Computed values

We ran r²SCAN+SOC on electrons in CaAuScSe3 [P21/m] (remark: The undoped crystal's own electrons and holes change the coefficient by 10 μV/K or more up to 10²⁰ per cm³ at 300 K, up to 10²⁰ at 600 K and up to 10²⁰ at 900 K, and the second set's often at heavier doping and lower temperature too. Those values, of which some even have their sign reversed, hang on the gap, and on giving electrons and holes the same relaxation time. r2SCAN usually makes a gap too narrow. HSE06 gives these bands a gap of 0.18 eV) and found that its thermopower at 300 K for a doping level of 1e+18 cm⁻³ is 26 μV K⁻¹, its thermopower at 300 K for a doping level of 1e+19 cm⁻³ is -20 μV K⁻¹, its thermopower at 300 K for a doping level of 1e+20 cm⁻³ is -109 μV K⁻¹ and its thermopower at 300 K for a doping level of 1e+21 cm⁻³ is -14 μV K⁻¹.
When electrons in MgGeN2 [I-42d] is calculated with r²SCAN+SOC, the thermopower at 300 K for a doping level of 1e+18 cm⁻³ is -317 μV K⁻¹, the thermopower at 300 K for a doping level of 1e+19 cm⁻³ is -138 μV K⁻¹ and the thermopower at 300 K for a doping level of 1e+20 cm⁻³ is -37 μV K⁻¹.
When hole carriers in Ti₇Sn₃O₂₀ [Cmmm] is calculated with r²SCAN+SOC, the thermopower at 300 K for a doping level of 1e+18 cm⁻³ is 563 μV K⁻¹, the thermopower at 300 K for a doping level of 1e+19 cm⁻³ is 366 μV K⁻¹, the thermopower at 300 K for a doping level of 1e+20 cm⁻³ is 178 μV K⁻¹ and the thermopower at 300 K for a doping level of 1e+21 cm⁻³ is 57 μV K⁻¹.
When negative charge carriers (e⁻) in LiReO₂F₄ [P4̄2₁m] is calculated with HSE06+SOC (remark: The electrons are so heavy that they may hop rather than move in bands, which the calculation assumes), the thermopower at 300 K for a doping level of 1e+18 cm⁻³ is -830 μV K⁻¹, the thermopower at 300 K for a doping level of 1e+19 cm⁻³ is -631 μV K⁻¹, the thermopower at 300 K for a doping level of 1e+20 cm⁻³ is -433 μV K⁻¹ and the thermopower at 300 K for a doping level of 1e+21 cm⁻³ is -233 μV K⁻¹.
When negative charge carriers (e⁻) in BaAlSiH [P3m1] is calculated with r²SCAN+SOC (remark: The undoped crystal's own electrons and holes change the coefficient by 10 μV/K or more up to 10¹⁸ per cm³ at 900 K, and the second set's often at heavier doping and lower temperature too. Those values hang on the gap, and on giving electrons and holes the same relaxation time. r2SCAN usually makes a gap too narrow. HSE06 gives these bands a gap of 1.18 eV), the thermopower at 300 K for a doping level of 1e+18 cm⁻³ is -554 μV K⁻¹, the thermopower at 300 K for a doping level of 1e+19 cm⁻³ is -356 μV K⁻¹, the thermopower at 300 K for a doping level of 1e+20 cm⁻³ is -165 μV K⁻¹ and the thermopower at 300 K for a doping level of 1e+21 cm⁻³ is -37 μV K⁻¹.
When negative charge carriers (e⁻) in BaSrGeO₄ [P2₁2₁2₁] is calculated with HSE06+SOC, the thermopower at 300 K for a doping level of 1e+18 cm⁻³ is -374 μV K⁻¹, the thermopower at 300 K for a doping level of 1e+19 cm⁻³ is -186 μV K⁻¹ and the thermopower at 300 K for a doping level of 1e+20 cm⁻³ is -55 μV K⁻¹.
When negative charge carriers (e⁻) in LiB₂N₂H₁₁ [P2₁/c] is calculated with HSE06+SOC, the thermopower at 300 K for a doping level of 1e+18 cm⁻³ is -611 μV K⁻¹, the thermopower at 300 K for a doping level of 1e+19 cm⁻³ is -414 μV K⁻¹, the thermopower at 300 K for a doping level of 1e+20 cm⁻³ is -232 μV K⁻¹ and the thermopower at 300 K for a doping level of 1e+21 cm⁻³ is -77 μV K⁻¹.
We ran r²SCAN+SOC on negative charge carriers (e⁻) in niobium(III) oxide [R3̄] (remark: The undoped crystal's own electrons and holes change the coefficient by 10 μV/K or more up to 10¹⁹ per cm³ at 300 K, up to 10²¹ at 600 K and up to 10²¹ at 900 K, and the second set's often at heavier doping and lower temperature too. Those values, of which some even have their sign reversed, hang on the gap, and on giving electrons and holes the same relaxation time. r2SCAN usually makes a gap too narrow. HSE06 gives these bands a gap of 0.49 eV; The electrons are so heavy that they may hop rather than move in bands, which the calculation assumes) and found that its thermopower at 300 K for a doping level of 1e+18 cm⁻³ is 217 μV K⁻¹, its thermopower at 300 K for a doping level of 1e+19 cm⁻³ is -374 μV K⁻¹, its thermopower at 300 K for a doping level of 1e+20 cm⁻³ is -375 μV K⁻¹ and its thermopower at 300 K for a doping level of 1e+21 cm⁻³ is -174 μV K⁻¹.
When holes in BaMgAsF [P4/nmm] is calculated with r²SCAN+SOC, the thermopower at 300 K for a doping level of 1e+18 cm⁻³ is 550 μV K⁻¹, the thermopower at 300 K for a doping level of 1e+19 cm⁻³ is 354 μV K⁻¹, the thermopower at 300 K for a doping level of 1e+20 cm⁻³ is 177 μV K⁻¹ and the thermopower at 300 K for a doping level of 1e+21 cm⁻³ is 56 μV K⁻¹.
When negative charge carriers (e⁻) in BiAlBr₆ [P1̄] is calculated with r²SCAN+SOC, the thermopower at 300 K for a doping level of 1e+18 cm⁻³ is -607 μV K⁻¹, the thermopower at 300 K for a doping level of 1e+19 cm⁻³ is -409 μV K⁻¹, the thermopower at 300 K for a doping level of 1e+20 cm⁻³ is -217 μV K⁻¹ and the thermopower at 300 K for a doping level of 1e+21 cm⁻³ is -42 μV K⁻¹.
When hole carriers in Sr₄PtTi₃O₁₂ [P4/m] is calculated with r²SCAN+SOC (remark: The undoped crystal's own electrons and holes change the coefficient by 10 μV/K or more up to 10¹⁸ per cm³ at 900 K, and the second set's often at heavier doping and lower temperature too. Those values hang on the gap, and on giving electrons and holes the same relaxation time. r2SCAN usually makes a gap too narrow. HSE06 gives these bands a gap of 2.66 eV), the thermopower at 300 K for a doping level of 1e+18 cm⁻³ is 660 μV K⁻¹, the thermopower at 300 K for a doping level of 1e+19 cm⁻³ is 462 μV K⁻¹, the thermopower at 300 K for a doping level of 1e+20 cm⁻³ is 267 μV K⁻¹ and the thermopower at 300 K for a doping level of 1e+21 cm⁻³ is 85 μV K⁻¹.
When holes in cubic BaZrO3 [Pm-3m] is calculated with HSE06+SOC, the thermopower at 300 K for a doping level of 1e+18 cm⁻³ is 736 μV K⁻¹, the thermopower at 300 K for a doping level of 1e+19 cm⁻³ is 538 μV K⁻¹, the thermopower at 300 K for a doping level of 1e+20 cm⁻³ is 341 μV K⁻¹ and the thermopower at 300 K for a doping level of 1e+21 cm⁻³ is 156 μV K⁻¹.